formula & symmetry & method & worst-axis ρ$_{0λ}$ [×10⁻¹⁶ Ω m²] \\
\hline
trigonal Cu$_{2}$MgSi$_{2}$Sr & No. 164 & DFT (r2SCAN) & 18.7 \\